CaTm2O4 [Fd-3m]
functional: Boltzmann equation in r2SCAN
wave-like tunneling fraction of the lattice thermal conductivity at 600 K from the Boltzmann transport equation with r2SCAN: 7.29 %
κ<sub>ph</sub> anisotropy ratio (max/min, 600 K, r2SCAN-BTE): 1.00
lowest principal lattice thermal conductivity at 600 K from the phonon Boltzmann equation with r2SCAN force constants: 7.19 W m⁻¹ K⁻¹
average phonon linewidth-to-frequency ratio at 600 K from the Boltzmann transport equation with r2SCAN: 3.72 %
avg. lattice thermal conductivity (LTC) at 600 K with the r2SCAN meta-GGA: 7.19 W m⁻¹ K⁻¹